DFT results

AlGeSe [R-3m] | G0W0 from r2SCAN (remark: or more) | G0W0 hole effective mass along the heaviest direction 50 m_0